Calculated properties

When FeSn2F6 (P-1) is calculated with r2SCAN+U+rVV10, the mean electron mass is 1.10 m_e.
When orthorhombic HfZr2N4 (Cmcm, orthorhombic) is calculated with DFT-r2SCAN, the mean electron mass is 0.43 m_e.
We ran r2SCAN+rVV10 on monoclinic C2H6N4S2 (C2/c, monoclinic) and found that its mean electron mass is 3.90 m_e.
We ran DFT-r2SCAN on tetragonal Li2PbCl4 (I-42d, tetragonal) and found that its mean electron mass is 0.98 m_e.
When monoclinic Na3Mn2USe6 (C2/m, monoclinic) is calculated with DFT-r2SCAN, the mean electron mass is 2.80 m_e.
When monoclinic Ga2Al4Sb5As (Cm, monoclinic) is calculated with r2SCAN+D3(BJ), the mean electron mass is 0.20 m_e.
When cubic Sr3SbI3 (Pm-3m, cubic) is calculated with r2SCAN+rVV10, the mean electron mass is 0.43 m_e.
When rhombohedral K2YInCl6 (R3, rhombohedral) is calculated with r2SCAN+rVV10, the mean electron mass is 2.10 m_e.
When monoclinic ZnH4C4O4 (C2, monoclinic) is calculated with DFT-r2SCAN, the mean electron mass is 3.30 m_e.
We ran r2SCAN+rVV10 on C16H17ClO (P-1) and found that its mean electron mass is 6.40 m_e.
We ran DFT-HSE06 on stannite Cu2CdSiTe4 (I-42m) (+2.4% biaxial strain in the (110) plane) (remark: doubtful) and found that its mean electron mass is 0.21 m_e.
When orthorhombic Li2O (Pnma, orthorhombic) (biaxially strained by -3% in the (100) plane) is calculated with AM05, the mean electron mass is 0.80 m_e.
When BaMnP2O7 (P21/c) is calculated with r2SCAN+U, the mean electron mass is 0.63 m_e.
We ran DFT-r2SCAN on rhombohedral Rb2CeTe3O12 (R-3m, rhombohedral) and found that its mean electron mass is 1.60 m_e.
We ran r2SCAN+D3(BJ)-ATM on In2Ga2AlAs5 (Imm2) and found that its mean electron mass is 0.06 m_e.
When triclinic CsP4H7 (P1, triclinic) is calculated with DFT-r2SCAN, the mean electron mass is 0.68 m_e.